{"formula": "Br2Cs2K2O", "sg": "I4/mmm, #139", "xc": "r2SCAN meta-GGA", "volume [Å³ per atom]": 35.9}